Ba2OTe (space group P4/nmm) / r2SCAN+rVV10 with HSE06 band edges / p-type limit of EF − EV 0.22 eV / depth of the n-type pinning level below EC -1.08 eV